- beta-tin (I4$_1$/amd): r2SCAN real part of the dielectric function at 633 nm -36, imaginary permittivity ε″ at 633 nm 29
- full-Heusler Fe$_2$VGe: r2SCAN real part of the dielectric function at 633 nm 12, imaginary permittivity ε″ at 633 nm 26
- MgAg$_2$Sb (P4/mmm): r2SCAN real part of the dielectric function at 633 nm 2.9, imaginary permittivity ε″ at 633 nm 29
- HfPd$_8$Sb$_2$ (Immm): r2SCAN real part of the dielectric function at 633 nm -1.1, imaginary permittivity ε″ at 633 nm 22
- HfZr3Cu2 (P4mm): r2SCAN real part of the dielectric function at 633 nm -0.27, imaginary permittivity ε″ at 633 nm 21
- Mg$_3$Zn$_3$Ga$_8$ (Immm): r2SCAN real part of the dielectric function at 633 nm -23, imaginary permittivity ε″ at 633 nm 40
- Ag4AuIn (C2/m): r2SCAN real part of the dielectric function at 633 nm -16, imaginary permittivity ε″ at 633 nm 5.9
- Ta$_2$Co$_2$RuIrZn$_2$ (P$\bar{4}$m2): r2SCAN real part of the dielectric function at 633 nm 14, imaginary permittivity ε″ at 633 nm 20
- RuIrSi2 (Cm): r2SCAN real part of the dielectric function at 633 nm 11, imaginary permittivity ε″ at 633 nm 13
- Ti$_3$NbB$_4$ (Amm2): r2SCAN real part of the dielectric function at 633 nm 5.4, imaginary permittivity ε″ at 633 nm 19
- Zr$_2$IrAl$_3$ (P6$_3$/mmc): r2SCAN real part of the dielectric function at 633 nm 1.1, imaginary permittivity ε″ at 633 nm 20
- ScMg$_5$Ga$_6$ (Immm): r2SCAN real part of the dielectric function at 633 nm -21, imaginary permittivity ε″ at 633 nm 22